Calculated properties

Calculations on C₁₄H₂₂O₄ in P-1, no. 2 with r2SCAN+rVV10 yield a cell volume V of 670.4 Å³ and a number of atoms in the cell of 80. Calculations on Sc₂YAlN₄ in Cm, no. 8 with PBEsol (remark: doubtful: it relaxed to a cell whose proportions differ from the given one's by over 8%) yield a cell volume V of 554.7 Å³ and a number of formula units Z of 6.